DFT results

| compound | space group | theory | remark | result |
|---|---|---|---|---|
| orthorhombic Ba1 Co1 Er2 O5 | Immm, #71 | PBEsol+DMFT at 600 K | 4f levels left out | magnetic ions' share of the states at the poorer edge of the gap by DMFT, taken as 0 if there is no gap or a wide band sets it 1 % |
| Cu<sub>6</sub>AgNi | Pmm2, no. 25 | HSE06 | - | volume 12.6 Å³ per atom |